| Formula | Space group | System | Method | Remark | Result |
|---|---|---|---|---|---|
| Rb₂AsBr₅ | I4mm, no. 107 | - | r²SCAN | - | mean electronic relative permittivity 3.266; long-wavelength refractive index (mean over directions) 1.807; birefringence (extraordinary less ordinary index) -0.200 |
| VRhGe (vanadium rhodium germanide) | F4̄3m, no. 216 | - | GGA-PBEsol | doubtful | mean electronic relative permittivity 32.20; long-wavelength refractive index (mean over directions) 5.674 |
| orthorhombic BaSi₂ | - | +0.8% biaxial strain in the (010) plane | r²SCAN | doubtful | mean electronic relative permittivity 10.11; long-wavelength refractive index (mean over directions) 3.180 |
| Ag₃ScAl₂O₆ (silver scandium aluminum oxide) | C2/m, no. 12 | - | GGA-PBEsol | - | mean electronic relative permittivity 6.111; onset of strong absorption (10 per μm) 2.764 eV; reflectance at 589 nm 22.48 %; refractive index at 589 nm 2.803; extinction coefficient at 589 nm 0.003; refractive index at 193 nm 1.380 |